Calculations on ScHfMo4 (F-43m) with r²SCAN yield a bulk modulus of 186 GPa. With MACE-MPA-0 (machine-learned potential), we obtain for CsKSeS (P3m1) a bulk modulus of 14 GPa.